Computed values

SrGe2As2 (P42mc), temperature: 300, bands: hse06, carriers: holes, doping: 19; r2SCAN's bands fitted to HSE06's (with spin-orbit coupling); bandgap of the input band structure (HSE06 with SOC): 0.53 eV
hexagonal hafnium iron germanide HfFeGe (P6̄2m, no. 189); r2SCAN (remark: metallic, and in good metals electrons carry most of the heat); B/G: 1.72; longitudinal acoustic velocity: 4.87 km s⁻¹; shear-wave speed cs: 2.79 km s⁻¹; Debye velocity: 3.10 km s⁻¹; Debye temperature θD: 369 K; minimum lattice thermal conductivity: 0.93 W m-1 K-1
rhombohedral lithium plutonium vanadium sulfide Li₃Pu₃VS₈ (R3̄m, no. 166); r2SCAN; Pu 6d projected DOS at the Fermi level (states/eV per Pu atom): 0.037; Pu 5f projected DOS at the Fermi level (states/eV per Pu atom): 2.27; V 3d projected DOS at the Fermi level (states/eV per V atom): 0.15; S 3p projected DOS at the Fermi level (states/eV per S atom): 0.023
triclinic ReBr₂Cl₃ (P1̄, no. 2); r2SCAN+rVV10; formation energy from the elements: -0.66 eV/atom
monoclinic Tl₂ThAs₂O₆ (C2/m, no. 12); r2SCAN+rVV10; V/N: 19.5 Å^3/atom
defect chalcopyrite HgIn₂Se₄; r2SCAN + spin-orbit coupling (remark: The undoped crystal's own electrons and holes change the coefficient by 10 μV/K or more up to 10¹⁸ per cm³ at 900 K, and the second set's often at heavier doping and lower temperature too. Those values hang on the gap, and on giving electrons and holes the same relaxation time. r2SCAN usually makes a gap too narrow. HSE06 gives these bands a gap of 1.33 eV); undoped thermopower at 600 K with ∇T along a: -592 uV/K; undoped thermopower at 900 K with ∇T along a: -402 uV/K; Seebeck coefficient along c at zero doping and T = 600 K: -569 uV/K; Seebeck coefficient along c at zero doping and T = 900 K: -365 uV/K
tetragonal V₂CrMn intermetallic (P4/mmm, no. 123); r2SCAN; asymmetry parameter η of the Mn EFG tensor: 0.00; Mn NQCC (absolute value): 12.2 MHz; max. NQR freq. (Mn): 3.67 MHz
Ge2Te3 (P-3m1); rev-vdW-DF2; theoretical density: 6.36 g/cm3; energy relative to competing phases: 50 meV atom⁻¹; N(EF): 0.46 per eV per atom